According to r2SCAN+rVV10, Pd<sub>2</sub>TeSe<sub>6</sub> (P-31m) (remark: metallic, and in good metals electrons carry most of the heat) has a bulk/shear modulus ratio of 2.50, a longitudinal acoustic velocity of 3.74 km s⁻¹, a shear-wave speed c<sub>s</sub> of 1.91 km s⁻¹, an average sound speed v<sub>avg</sub> of 2.14 km s⁻¹, a characteristic Debye temperature Θ of 230 K and a glass limit of κ<sub>lat</sub> of 0.55 W/(m K). According to r2SCAN, Ru2ZnSn (Fm-3m) (remark: metallic, and in good metals electrons carry most of the heat) has a bulk/shear modulus ratio of 2.30, a longitudinal acoustic velocity of 5.46 km s⁻¹, a shear-wave speed c<sub>s</sub> of 2.87 km s⁻¹, an average sound speed v<sub>avg</sub> of 3.21 km s⁻¹, a characteristic Debye temperature Θ of 388 K and a glass limit of κ<sub>lat</sub> of 1.0 W/(m K).